* W<sub>3</sub>TeO<sub>12</sub> (space group No. 1), (100) slab, terminated by 2 O over O and WTe, from the bulk band edges: HSE06 hybrid DFT VBM depth below vacuum 10.44 eV
* RuNiSrB<sub>2</sub> (space group No. 119): r2SCAN meta-GGA minimum nickel–boron bond distance d<sub>min</sub> 2.04 Å, minimum ruthenium–boron bond distance d<sub>min</sub> 2.04 Å, minimum strontium–boron bond distance d<sub>min</sub> 3.24 Å
* P6<sub>3</sub>/mmc MoS<sub>2</sub>(0001) on top of P4/nmm BiOF(001): r2SCAN+rVV10 with HSE06 band edges barrier height for holes going from the film to the substrate 1.78 eV
* B4Er3Rh (space group Pmmm, no. 47): r2SCAN meta-GGA (remark: 4f moments left out) net magnetization 0.00 μB per atom
* CuCo<sub>3</sub>Dy<sub>3</sub> (space group No. 63): r2SCAN meta-GGA bulk modulus B<sub>0</sub> 90 GPa
* Rb2MoS4 (space group Pnma, orthorhombic): HSE06 hybrid DFT calculated smallest valence-to-conduction band separation at the same k-point 2.29 eV, calculated E<sub>g</sub>^SOC 2.29 eV
* C15H13ClN2O2S (space group P-1), S vacancy, in equilibrium with the phases into which the crystal would decompose: r2SCAN+rVV10 with HSE06 band edges charge-state +1 formation energy (E<sub>F</sub> at the VB maximum) 2.12 eV, charge-state 0 formation energy (E<sub>F</sub> at the VB maximum) 1.76 eV
* Cmcm Pd<sub>3</sub>S(110)/Fdd2 Ba<sub>3</sub>P<sub>4</sub>(100) stack: r2SCAN+rVV10 minimum distance across the interface d<sub>min</sub> 2.22 Å
* Ca<sub>7</sub>B<sub>2</sub> (space group No. 164): r2SCAN meta-GGA formation energy from the elements 0.09 eV per atom
* TeO<sub>3</sub> (space group No. 62), electrons in the conduction band: HSE06 + SOC thermopower at 600 K for a doping level of 1e+18 cm⁻³ -519 μV K⁻¹, thermopower at 600 K for a doping level of 1e+19 cm⁻³ -323 μV K⁻¹, thermopower at 600 K for a doping level of 1e+20 cm⁻³ -145 μV K⁻¹
* Na<sub>2</sub>CsH<sub>3</sub> (space group No. 71), (100) slab, film 8.2 angstroms in thickness: TPSS surface electron affinity χ 0.81 eV
* PdPu (space group No. 62): r2SCAN meta-GGA average interband dielectric loss factor ε″ over the 800–2500 nm band 35
* GaCoTlF<sub>6</sub> (space group No. 5): r2SCAN+U mean Bader effective charge Q<sub>B</sub> of Tl 0.93 e, mean Bader effective charge Q<sub>B</sub> of Co 1.54 e, mean Bader effective charge Q<sub>B</sub> of Ga 2.18 e, mean Bader effective charge Q<sub>B</sub> of F -0.78 e
* Ni<sub>2</sub>Ti<sub>4</sub>C (space group No. 227): r2SCAN meta-GGA Ti 3d PDOS at E<sub>F</sub> (states/eV/Ti atom) 1.09, Ni 3d PDOS at E<sub>F</sub> (states/eV/Ni atom) 0.60, C 2p PDOS at E<sub>F</sub> (states/eV/C atom) 0.046
* RhBaKH<sub>6</sub> (space group No. 216): r2SCAN meta-GGA calculated smallest valence-to-conduction band separation at the same k-point 3.31 eV
* Pt<sub>6</sub>TiLa (space group No. 123): r2SCAN meta-GGA crystal density 16.70 g/cm^3, energy above the convex hull of competing phases 90 meV per atom, energy of cohesion 6.20 eV per atom, density of states at the Fermi level 0.45 per eV per atom
* Al<sub>6</sub>In<sub>5</sub>ScO<sub>18</sub> (space group No. 26): HSE06 hybrid DFT formation energy from the elements -2.51 eV per atom
* AmFrO<sub>2</sub> (space group No. 194): r2SCAN meta-GGA net magnetization 1.50 μB per atom
* VRhGe (space group P4/nmm): r2SCAN meta-GGA unscreened Drude ħω_p 1.83 eV, minimum Drude plasma frequency over polarization directions 1.78 eV, lowest plasmon excitation energy 19.68 eV, solar absorptance α<sub>s</sub> (opaque) 43 %, visible transmittance T<sub>vis</sub> at a film thickness of 10 nm 16 %, spectral width of the hyperbolic regime 0.00 eV
* Au2In3 (space group P63/mmc): r2SCAN meta-GGA reflectance trough wavelength 700 nm, reflectance at the local minimum of the reflection spectrum 71 %
* Ir<sub>2</sub>FeSr<sub>2</sub> (space group No. 71): r2SCAN meta-GGA plasma energy 2.88 eV, root-mean-square Fermi velocity 3.84 ×10⁵ m/s, product of electrical resistivity ρ and carrier mean free path λ 26.3 ×10⁻¹⁶ Ω m², smallest intraband plasma frequency 1.83 eV, largest principal plasma frequency 3.68 eV, resistivity × MFP along the best axis 16.3 ×10⁻¹⁶ Ω m²
* Ru<sub>9</sub>Hf<sub>2</sub>Sc (space group No. 166): r2SCAN meta-GGA N(E) within ~0.4 eV of E<sub>F</sub> 1.124 states/eV per atom
* CsSbClF<sub>3</sub> (space group No. 121), (112) slab, terminated by half a plane of Cl over Cs, from the bulk band edges: HSE06 hybrid DFT VBM depth below vacuum 6.41 eV
* C<sub>16</sub>H<sub>14</sub>N<sub>4</sub>NiO<sub>6</sub>S<sub>4</sub> (space group No. 2): r2SCAN meta-GGA r2SCAN-calculated gap in the absence of spin-orbit effects 1.09 eV